DFT results

crystal, symmetry, case, theory, remark, result
MgBeZnSe3, "P3m1, No. 156", +1.2% shear strain between [1-100] and [0001], r2SCAN meta-GGA, -, average nearest-neighbor distance ⟨dNN⟩ 2.364 Å; shortest Mg nearest-neighbour distance 2.498 Å; d_max from Mg to its first coordination shell 2.561 Å
(110)-oriented Fe2Co5Ni2Si surface, "P4/mmm, No. 123", 3.5 Å film, DFT (PBEsol), -, average nearest-neighbor distance ⟨dNN⟩ 2.288 Å; slab thickness between the outermost nuclei 2.501 Å; smallest interatomic separation 2.225 Å
Cd3SeTe2, I-4m2, on the lattice of Hg3SeTe2, DFT (PBEsol), -, average nearest-neighbor distance ⟨dNN⟩ 2.749 Å; mean distance d_avg of the 4 nearest atoms from the Cd site 2.771 Å
MnHgS2, "P3m1, No. 156", on the lattice of CdHgS2, HSE06 hybrid DFT, -, average nearest-neighbor distance ⟨dNN⟩ 2.534 Å; mean distance d_avg of the 4 nearest atoms from the Mn site 2.522 Å
(101)-oriented Au2ZnAt4 surface, "I-42m, No. 121", 11.4 Å film, DFT (PBEsol), -, average nearest-neighbor distance ⟨dNN⟩ 2.720 Å; slab thickness between the outermost nuclei 10.21 Å; smallest interatomic separation 2.670 Å
(010)-oriented Mg3PtPd surface, "Cmcm, No. 63", 15.9 Å film, r2SCAN meta-GGA, -, average nearest-neighbor distance ⟨dNN⟩ 2.686 Å; slab thickness between the outermost nuclei 13.79 Å; smallest interatomic separation 2.655 Å
Hf6AgSb2, -, "(10-10) film, about 13 Å thick (on the ordered crystal's own axes), with Sc for the outermost Hf", DFT (PBEsol), -, average nearest-neighbor distance ⟨dNN⟩ 2.819 Å; geometric thickness (center to center of the outermost atoms) 11.66 Å; first-neighbor distance from a substitutional site to the film's host atoms 2.934 Å
LaRuCoAs2, "I-4m2, No. 119", on the lattice of SrRuCoAs2, r2SCAN meta-GGA, -, average nearest-neighbor distance ⟨dNN⟩ 2.562 Å; mean distance d_avg of the 16 nearest atoms from the La site 3.454 Å
Nb2MoO8, "Cmm2, No. 35", -1.2% uniaxial strain along [010], HSE06 hybrid DFT, doubtful: two programs disagree under PBEsol, average nearest-neighbor distance ⟨dNN⟩ 1.823 Å; shortest Nb nearest-neighbour distance 1.771 Å; d_max from Nb to its first coordination shell 2.195 Å
RbMgAuTe2, I-4m2, on the lattice of RbMgAgTe2, DFT (PBEsol), -, average nearest-neighbor distance ⟨dNN⟩ 3.030 Å; mean distance d_avg of the 8 nearest atoms from the Au site 3.004 Å
Ag7Ga2, "P-3m1, No. 164", "+2% uniaxial strain along [0001], other dimensions held", r2SCAN meta-GGA, -, average nearest-neighbor distance ⟨dNN⟩ 2.764 Å; shortest Ag nearest-neighbour distance 2.707 Å; d_max from Ag to its first coordination shell 3.457 Å
Ti3Ge2SiN8, "R3m, No. 160", on the lattice of Sn3Ge2SiN8, r2SCAN meta-GGA, -, average nearest-neighbor distance ⟨dNN⟩ 1.953 Å; mean distance d_avg of the 6 nearest atoms from the Ti site 2.113 Å
CuScS2, "I-42d, No. 122", +2.25% shear strain between [001] and [110], r2SCAN meta-GGA, -, average nearest-neighbor distance ⟨dNN⟩ 2.351 Å; shortest Cu nearest-neighbour distance 2.318 Å; d_max from Cu to its first coordination shell 2.327 Å
Cs2Li4Br5Cl, "I-42m, No. 121", +2.4% shear strain between [100] and [001], r2SCAN meta-GGA, -, average nearest-neighbor distance ⟨dNN⟩ 2.670 Å; shortest Cl nearest-neighbour distance 2.390 Å; d_max from Cl to its first coordination shell 2.401 Å
Ta3NbO5, "Cm, No. 8", on the lattice of Ta3NbN5, r2SCAN meta-GGA, -, average nearest-neighbor distance ⟨dNN⟩ 2.137 Å; mean first-shell distance at the O site 2.217 Å
Ga2S3, "Imm2, No. 44", "+1% biaxial strain in the (001) plane, other dimensions held", r2SCAN meta-GGA, -, average nearest-neighbor distance ⟨dNN⟩ 2.253 Å; shortest S nearest-neighbour distance 2.206 Å; d_max from S to its first coordination shell 2.330 Å